DFT results

Ta2WRu (Fm-3m, no. 225) was studied in RPA@r2SCAN, where its formation energy equals -0.30 eV/atom.
SrSiO3 (P212121, no. 19) was studied in PBEsol (remark: without LO-TO splitting), where its top zone-centre optical mode equals 1023 cm-1.